DFT results

We ran r²SCAN on EuRuSi in P4/nmm and found that its unit cell volume (Z = 2) is 124.7 Å³. When CsYbCoS3 in Cmcm is calculated with r2SCAN+rVV10, the unit cell volume (Z = 4) is 617.8 Å³. When LaAu2Zn2 in I4/mmm is calculated with PET-MAD-S 1.6 (machine-learned potential), the unit cell volume (Z = 2) is 206.4 Å³. We ran PET-OMat-S (machine-learned potential) on CoPdSi2Ge2 in R-3m and found that its unit cell volume (hexagonal axes, 18 atoms) is 281.0 Å³.